DFT results

compound & space group & method & remark & result \\
\hline
Sc4Se3S2 & C2/m & r2SCAN+rVV10 & - & cell volume (Z = 2) 382.0 Å³ \\
Na2ThSb2 & P-3m1 & PBEsol & - & cell volume (5 atoms) 154.4 Å³; volume per atom 30.88 Å³ \\
Pt2CuGe & I4/mmm & r²SCAN & - & volume of the conventional unit cell (Z = 2) 113.5 Å³ \\
CuInBr4 & C2/m & rev-vdW-DF2 & - & cell volume V (Z = 2) 324.0 Å³ \\
chalcopyrite MgSnAs2 & I-42d & MS1 & - & conventional cell volume (16 atoms) 448.3 Å³; volume per atom 28.02 Å³ \\
Li6NBr3 & Fm-3m & r2SCAN+rVV10 & - & unit cell volume (Z = 4) 706.4 Å³ \\
cadmium selenide & P3_121 & HISS & doubtful & unit-cell volume (Z = 3) 151.8 Å³ \\
BaYS2F & P4/mmm & r²SCAN & - & conventional cell volume 124.1 Å³; number of atoms in the cell 5; volume per atom 24.81 Å³ \\
nickel germanide & P2_13 & r²SCAN & - & cell volume V 101.9 Å³; number of atoms in the cell 8 \\
PtNi3 & Pmmm & PET-OMat-S (machine-learned potential) & - & volume of the conventional unit cell 48.54 Å³; number of formula units Z 1 \\
Zn2Sn3O8 & C2/m & r2SCAN+D3(BJ) & - & cell volume 318.0 Å³; number of atoms in the cell 26 \\
K2Se5 & P212121 & PET-OMat-S (machine-learned potential) & doubtful: it relaxed to a cell whose proportions differ from the given one's by over 8% & volume of the conventional unit cell 985.1 Å³; number of atoms in the cell 28 \\
Ge2CuS3 & P-3m1 & PET-OMAD-S (machine-learned potential) & - & unit cell volume (Z = 1) 100.5 Å³ \\
FeRhS4 & P2_1/c & r²SCAN & - & unit-cell volume (12 atoms) 172.1 Å³ \\
CaCu3Ge4O12 & Im-3 & r²SCAN & - & volume of the conventional unit cell 376.0 Å³; number of formula units Z 2; volume per atom 9.400 Å³ \\
rhombohedral sulphur & R-3 & revTPSS & it relaxed far from the starting structure & unit cell volume (hexagonal axes, 18 atoms) 658.1 Å³ \\